{"compound": "Li2CuIBr2", "space_group": "Cmc21", "method": "r2SCAN+rVV10", "hole mass parallel to the c-axis [mₑ]": 3.2, "hole effective mass along the b axis [mₑ]": 15, "hole effective mass along a [mₑ]": 49}
{"compound": "C26H36N2O10Zn", "space_group": "C2", "method": "r2SCAN+rVV10", "hole effective mass along the b axis [mₑ]": 3.5, "m* of holes at 7° from the a-axis [mₑ]": 39}
{"compound": "monoclinic C8H12Br2Se", "space_group": "C2/c", "method": "r2SCAN+rVV10", "m_h at 9° to the (100) plane normal [mₑ]": 1.0, "hole effective mass at 9° from the c axis [mₑ]": 1.6, "hole effective mass along the b axis [mₑ]": 1.7}
{"compound": "triclinic ZnVF6", "space_group": "P-1", "method": "r2SCAN+U", "hole eff. mass (10° from [1−10]) [mₑ]": 7.9, "hole eff. mass (25° from [11−1]) [mₑ]": 38, "hole eff. mass (10° from [101]) [mₑ]": 49}
{"compound": "AmVSiO5", "space_group": "P-1", "method": "r2SCAN+U", "hole eff. mass (22° from [10−1]) [mₑ]": 21}
{"compound": "orthorhombic Na2CoF4", "space_group": "Pbam", "method": "r2SCAN+U", "hole mass parallel to the c-axis [mₑ]": 13}
{"compound": "NaLi3Ti2O6", "space_group": "C2/m", "method": "r²SCAN", "hole effective mass along a [mₑ]": 1.0, "hole effective mass along the b axis [mₑ]": 2.2, "m_h* (⊥ ab plane) [mₑ]": 4.8}
{"compound": "monoclinic Cs4HBr2F", "space_group": "P2/m", "method": "r2SCAN+rVV10", "hole effective mass along the b axis [mₑ]": 4.8, "hole effective mass at 10° from the c axis [mₑ]": 5.5, "m_h at 10° to the (100) plane normal [mₑ]": 7.9}
{"compound": "orthorhombic TlLu2F7", "space_group": "Cmmm", "method": "r²SCAN", "hole effective mass along the b axis [mₑ]": 5.7, "hole effective mass along a [mₑ]": 7.4, "hole mass parallel to the c-axis [mₑ]": 13}
{"compound": "orthorhombic K2HfTiO5", "space_group": "Cmc2_1", "method": "r²SCAN", "hole effective mass along a [mₑ]": 5.8, "hole mass parallel to the c-axis [mₑ]": 7.0, "hole effective mass along the b axis [mₑ]": 28}
{"compound": "BiRh(SeO3)3", "space_group": "P212121", "method": "r²SCAN", "hole effective mass along the b axis [mₑ]": 11, "hole mass parallel to the c-axis [mₑ]": 21, "hole effective mass along a [mₑ]": 26}
{"compound": "tetragonal Ba5Bi3F", "space_group": "I4/mcm", "method": "r2SCAN+rVV10", "m* of holes parallel to the (001) plane [mₑ]": 0.39, "hole mass parallel to the c-axis [mₑ]": 2.0}
{"compound": "LiLa2FeO6", "space_group": "R-3", "method": "r2SCAN+U", "m* of holes parallel to the (001) plane [mₑ]": 4.9, "hole mass parallel to the c-axis [mₑ]": 1.3}
{"compound": "monoclinic K2Cr2USe6", "space_group": "C2/m", "method": "r2SCAN+rVV10", "hole effective mass along a [mₑ]": 2.2, "hole effective mass along the b axis [mₑ]": 14, "m_h* (⊥ ab plane) [mₑ]": 46}
{"compound": "rhombohedral RbLiB2Cl8", "space_group": "R-3", "method": "r²SCAN", "m* of holes parallel to the (001) plane [mₑ]": 7.5, "hole mass parallel to the c-axis [mₑ]": 6.1}
{"compound": "CsSrPrBr6", "space_group": "P-31c", "method": "r2SCAN+rVV10", "m* of holes parallel to the (001) plane [mₑ]": 11, "hole mass parallel to the c-axis [mₑ]": 2.0}